Simulation summary

At the hybrid DFT (HSE06) level, LaZnB5O10 (P21/c) shows an electronic contribution to the dielectric constant of 3.12, a refractive index of 1.77, an optical birefringence of 0.042, a reflectance R (hν < Eg) of 0.077 and an electronic polarizability volume of 15.7 Å³ per formula unit.
According to DFT (r2SCAN), the 197Au Mössbauer spectrum of MgAgAuIn (F-43m) has a nuclear quadrupole splitting of Au of 0.00 mm/s.